Calculated properties

## CdKSbBrF5 (space group P1)
GGA-PBEsol results
remark: without LO-TO splitting
highest optical phonon frequency at Γ: 454 1/cm

## P4SO6 (space group P21/c), at 2 GPa
HSE06+D3(BJ) results
remark: without LO-TO splitting
highest optical phonon frequency at Γ: 1018 1/cm

## IrCoAsO6 (space group P-31c)
r2SCAN+U results
remark: without LO-TO splitting
highest optical phonon frequency at Γ: 703 1/cm

## Sr2TeI2 (space group P-3m1), -1% biaxial strain in the (0001) plane
rVV10 results
remark: without LO-TO splitting
highest optical phonon frequency at Γ: 152 1/cm

## Na2MoF5 (space group P4/mmm)
LDA results
remark: not the ground state; without LO-TO splitting
highest optical phonon frequency at Γ: 707 1/cm

## NiTiSi3 (space group Cmmm)
GGA-PBEsol results
remark: without LO-TO splitting
highest optical phonon frequency at Γ: 544 1/cm

## Ag6As2O6SeS (space group R3)
r2SCAN+D3(BJ) results
remark: without LO-TO splitting
highest optical phonon frequency at Γ: 1040 1/cm

## Au2CaGeSe2S2 (space group C2)
r2SCAN+rVV10 results
remark: without LO-TO splitting
highest optical phonon frequency at Γ: 360 1/cm

## LuZnAsO (space group P4/nmm)
r²SCAN results
remark: without LO-TO splitting
highest optical phonon frequency at Γ: 531 1/cm

## NaYOsH6 (space group F-43m)
HSE06 results
remark: without LO-TO splitting
highest optical phonon frequency at Γ: 2006 1/cm

## MgCdZnO3 (space group P3m1), at 15 GPa
GGA-PBEsol results
remark: without LO-TO splitting
highest optical phonon frequency at Γ: 695 1/cm

## BeZnSe2 (space group Pna21)
r²SCAN results
remark: without LO-TO splitting
highest optical phonon frequency at Γ: 511 1/cm